Formula; Symmetry; Theory; Remark; Result
Pt12RuFe3; P4/mmm; r2SCAN meta-GGA; -; "volume of the unit cell 236.0 Å³; number of atoms in the cell 16"
epsilon-Cu3Sn; Cmcm; DFT (PBEsol); -; "cell volume V 1106 Å³; number of atoms in the cell 80; volume per atom 13.82 Å³"
Ag4LuLa3O4; I4mm; DFT (PBEsol); -; cell volume (24 atoms) 470.8 Å³
PrRbTe4; P4/nbm; r2SCANh; -; "cell volume (Z = 2) 451.2 Å³; volume per atom 37.60 Å³"
In5RbTe8; I-4m2; r2SCAN+rVV10; -; "unit cell volume (Z = 2) 1057 Å³; volume per atom 37.76 Å³"
Ga2CdZnCu2S6; P1; HSEsol; -; "unit cell volume 233.3 Å³; number of atoms in the cell 12"
Lu3YSi4; Cm; r2SCAN+SOC; -; unit cell volume (16 atoms) 324.2 Å³
RbSc(SeO3)2; P63mc; r2SCAN meta-GGA; -; "cell volume V 335.4 Å³; number of formula units Z 2; volume per atom 16.77 Å³"
Ge3SSeTe; P3m1; PET-OMat-S (machine-learned potential); -; conventional cell volume (Z = 1) 146.7 Å³
Zn2HgSSe2; I-4m2; HSE06 hybrid DFT; -; unit-cell volume (12 atoms) 287.4 Å³
orthorhombic silicon diselenide; Ibam; AM05; it relaxed far from the starting structure; "volume of the unit cell 1340 Å³; number of formula units Z 4"
CuPrO3; Imma; r2SCAN+U; -; "volume of the unit cell 227.2 Å³; number of atoms in the cell 20"